DFT results

With DFT-r2SCAN, we obtain for Cs2SiB4O9 [C2] a unit cell volume of 454.4 Å³ and a number of formula units Z of 2.

With r2SCAN+rVV10, we obtain for VLiK2S4 [No. 70] a unit cell volume (64 atoms) of 1603 Å³ and a volume per atom of 25.04 Å³.

With r2SCAN+rVV10, we obtain for Si3Ge [No. 225] a unit cell volume of 246.8 Å³ and a number of formula units Z of 4.

Calculations on AuSeCl [No. 2] with PET-OMAD-S+D3(BJ) (machine-learned potential) yield a unit-cell volume of 144.2 Å³ and a number of formula units Z of 2.

With SevenNet-l3i5 (machine-learned potential), we obtain for AgTi3 [No. 221] a unit-cell volume of 68.86 Å³ and a number of formula units Z of 1.

With DFT-PBE, we obtain for Ga4Ni3 [No. 12] a unit cell volume (14 atoms) of 207.2 Å³ and a volume per atom of 14.80 Å³.

Calculations on L10 GaTi [No. 123] with DFT (LDA) yield a unit-cell volume (Z = 1) of 29.34 Å³.

Calculations on Zn2HgMgSe4 [No. 121] with MS0 yield a volume of the conventional unit cell of 402.3 Å³ and a number of atoms in the cell of 16.

Calculations on AlMgLiAs2 [No. 115] with r2SCAN+rVV10 yield a volume of the conventional unit cell of 103.0 Å³ and a number of atoms in the cell of 5.

Calculations on V3OF11 [No. 2] with r2SCAN+U+rVV10 yield a conventional cell volume of 363.9 Å³ and a number of formula units Z of 2.

Calculations on SnPbGe2 [Pmc21] with DFT-PBEsol yield a unit cell volume of 239.8 Å³ and a number of atoms in the cell of 8.

Calculations on Al3Ni2Ru3Ti2 [No. 12] with DFT-PBEsol yield a unit cell volume of 261.3 Å³ and a number of atoms in the cell of 20.

With DFT-PBEsol, we obtain for Cd3ZnIr2Sr2 [No. 6] a volume of the conventional unit cell (8 atoms) of 190.9 Å³ and a volume per atom of 23.86 Å³.

With DFT-r2SCAN, we obtain for Ga4Au2YCa [No. 38] a volume of the unit cell (16 atoms) of 307.5 Å³.

Calculations on AuNa3Te2Br12 [No. 2] with r2SCAN+rVV10 yield a unit-cell volume of 1105 Å³, a number of atoms in the cell of 36 and a volume per atom of 30.70 Å³.

Calculations on chalcopyrite magnesium germanium phosphide with vdW-DF-cx yield a cell volume V of 364.9 Å³, a number of formula units Z of 4 and a volume per atom of 22.80 Å³.

Calculations on MnCd2I6 [No. 162] with r2SCAN+U+rVV10 yield a unit cell volume of 317.5 Å³ and a number of formula units Z of 1.

Calculations on BaAs2O6 [No. 15] with DFT-r2SCAN yield a conventional cell volume (Z = 4) of 513.0 Å³.

With BEEF-vdW, we obtain for LiAg2SbTe4 [No. 121] a unit-cell volume (16 atoms) of 557.9 Å³ and a volume per atom of 34.87 Å³.

With DFT-PBEsol, we obtain for BaCdSe2 [P63/mmc] a volume of the unit cell of 222.0 Å³, a number of atoms in the cell of 8 and a volume per atom of 27.75 Å³.

With r2SCAN+rVV10, we obtain for RhBa4I3 [No. 13] a cell volume (Z = 2) of 671.5 Å³.

With DFT-r2SCAN, we obtain for Ti2Sc2N3 [No. 12] a conventional cell volume of 167.9 Å³, a number of formula units Z of 2 and a volume per atom of 11.99 Å³.

With SevenNet-l3i5 (machine-learned potential), we obtain for ZrTiSi4 [No. 6] a volume of the unit cell of 93.14 Å³, a number of atoms in the cell of 6 and a volume per atom of 15.52 Å³.

With DFT-PBEsol, we obtain for AlIn2P3 [No. 139] a volume of the conventional unit cell of 227.5 Å³ and a number of atoms in the cell of 12.